Simulation summary

Task: estimate the r2SCAN+rVV10 result for amorphous Al54Hf26Si12La8 oxide (remark: a learned potential made the glass).
Answer: Cahill–Pohl κ_min at 300 K 1.1 W/m-K, κ_min (Cahill-Pohl, high-T limit) 1.2 W/m-K, longitudinal acoustic velocity 5.49 km s⁻¹ and shear wave speed 3.06 km s⁻¹

Task: estimate the r2SCAN+rVV10 result for amorphous Hf53Al47 oxide (remark: a learned potential made the glass).
Answer: Cahill–Pohl κ_min at 300 K 1.1 W/m-K, κ_min (Cahill-Pohl, high-T limit) 1.2 W/m-K, longitudinal acoustic velocity 5.56 km s⁻¹ and shear wave speed 2.88 km s⁻¹

Q: What does r2SCAN+rVV10 give for amorphous Si-Al-O-N (cation ratio Si:Al = 70:30, N/(N+O) = 0.31) (remark: a learned potential made the glass)?
A: The Cahill–Pohl κ_min at 300 K is 1.4 W/m-K, the κ_min (Cahill-Pohl, high-T limit) is 1.8 W/m-K, the longitudinal acoustic velocity is 7.99 km s⁻¹ and the shear wave speed is 4.56 km s⁻¹.

Task: estimate the r2SCAN+rVV10 result for amorphous Hf-Si-O-N (cation ratio Hf:Si = 92:8, N/(N+O) = 0.16) (remark: a learned potential made the glass).
Answer: Cahill–Pohl κ_min at 300 K 0.94 W/m-K, κ_min (Cahill-Pohl, high-T limit) 1.1 W/m-K, longitudinal acoustic velocity 4.98 km s⁻¹ and shear wave speed 2.55 km s⁻¹

Task: estimate the r2SCAN+rVV10 result for amorphous In-Zn-O (cation ratio In:Zn = 84:16) (remark: a learned potential made the glass).
Answer: Cahill–Pohl κ_min at 300 K 0.86 W/m-K, κ_min (Cahill-Pohl, high-T limit) 0.95 W/m-K, longitudinal acoustic velocity 4.84 km s⁻¹ and shear wave speed 2.39 km s⁻¹

Task: estimate the r2SCAN+rVV10 result for amorphous SiN (atomic ratio Si:N = 88:12, 2.424 g/cm3) (remark: a learned potential made the glass).
Answer: Cahill–Pohl κ_min at 300 K 1.1 W/m-K, κ_min (Cahill-Pohl, high-T limit) 1.4 W/m-K, longitudinal acoustic velocity 8.02 km s⁻¹ and shear wave speed 4.59 km s⁻¹

Q: What does r2SCAN+rVV10 give for amorphous Ge–Te–Se (15 at.% Ge, 50 at.% Te and 35 at.% Se) (remark: a learned potential made the glass; its conductivities tend to be high)?
A: The Cahill–Pohl κ_min at 300 K is 0.23 W/m-K, the κ_min (Cahill-Pohl, high-T limit) is 0.23 W/m-K, the longitudinal acoustic velocity is 2.10 km s⁻¹ and the shear wave speed is 1.12 km s⁻¹.

Task: estimate the r2SCAN+rVV10 result for amorphous Al-Ca-Si-O-N (cation ratio Al:Ca:Si = 66:20:14, N/(N+O) = 0.17) (remark: a learned potential made the glass).
Answer: Cahill–Pohl κ_min at 300 K 1.3 W/m-K, κ_min (Cahill-Pohl, high-T limit) 1.7 W/m-K, longitudinal acoustic velocity 7.45 km s⁻¹ and shear wave speed 4.18 km s⁻¹

Task: estimate the r2SCAN+rVV10 result for amorphous Si-Al-O-N (cation ratio Si:Al = 80:20, N/(N+O) = 0.71) (remark: a learned potential made the glass).
Answer: Cahill–Pohl κ_min at 300 K 1.5 W/m-K, κ_min (Cahill-Pohl, high-T limit) 2.3 W/m-K, longitudinal acoustic velocity 9.37 km s⁻¹ and shear wave speed 5.42 km s⁻¹

Q: What does r2SCAN+rVV10 give for amorphous HfMgLaOx (Hf:Mg:La = 82:10:8) (remark: a learned potential made the glass)?
A: The Cahill–Pohl κ_min at 300 K is 0.92 W/m-K, the κ_min (Cahill-Pohl, high-T limit) is 1.0 W/m-K, the longitudinal acoustic velocity is 4.81 km s⁻¹ and the shear wave speed is 2.50 km s⁻¹.

Task: estimate the r2SCAN+rVV10 result for amorphous AlYSrOx (Al:Y:Sr = 54:32:14) (remark: a learned potential made the glass).
Answer: Cahill–Pohl κ_min at 300 K 1.0 W/m-K, κ_min (Cahill-Pohl, high-T limit) 1.2 W/m-K, longitudinal acoustic velocity 5.90 km s⁻¹ and shear wave speed 3.19 km s⁻¹

Q: What does r2SCAN+rVV10 give for amorphous Si-Al-O-N (cation ratio Si:Al = 70:30, N/(N+O) = 0.35) (remark: a learned potential made the glass)?
A: The Cahill–Pohl κ_min at 300 K is 1.4 W/m-K, the κ_min (Cahill-Pohl, high-T limit) is 1.8 W/m-K, the longitudinal acoustic velocity is 8.02 km s⁻¹ and the shear wave speed is 4.54 km s⁻¹.

Task: estimate the r2SCAN+rVV10 result for amorphous Ge38Sn5Se57 (remark: a learned potential made the glass; its conductivities tend to be high).
Answer: Cahill–Pohl κ_min at 300 K 0.32 W/m-K, κ_min (Cahill-Pohl, high-T limit) 0.32 W/m-K, longitudinal acoustic velocity 2.56 km s⁻¹ and shear wave speed 1.38 km s⁻¹

Task: estimate the r2SCAN+rVV10 result for amorphous As–Sb–Se (10 at.% As, 21 at.% Sb and 69 at.% Se) (remark: a learned potential made the glass; its conductivities tend to be high).
Answer: Cahill–Pohl κ_min at 300 K 0.26 W/m-K, κ_min (Cahill-Pohl, high-T limit) 0.26 W/m-K, longitudinal acoustic velocity 2.22 km s⁻¹ and shear wave speed 1.16 km s⁻¹

Q: What does r2SCAN+rVV10 give for amorphous AlSiTiOx (Al:Si:Ti = 63:32:5) (remark: a learned potential made the glass)?
A: The Cahill–Pohl κ_min at 300 K is 1.3 W/m-K, the κ_min (Cahill-Pohl, high-T limit) is 1.5 W/m-K, the longitudinal acoustic velocity is 6.89 km s⁻¹ and the shear wave speed is 3.84 km s⁻¹.

Task: estimate the r2SCAN+rVV10 result for amorphous Si54Al23La18B5 oxide (remark: a learned potential made the glass).
Answer: Cahill–Pohl κ_min at 300 K 0.94 W/m-K, κ_min (Cahill-Pohl, high-T limit) 1.0 W/m-K, longitudinal acoustic velocity 5.17 km s⁻¹ and shear wave speed 2.90 km s⁻¹